Computed values

InLaS2 (R-3m, rhombohedral) by r2SCAN+rVV10 => unit-cell volume (hexagonal axes, 12 atoms) 342.1 Å³
Y3TiO6 (R3) by MACE-MPA-0 (machine-learned potential) => unit-cell volume (hexagonal axes, Z = 3) 409.4 Å³, volume per atom 13.65 Å³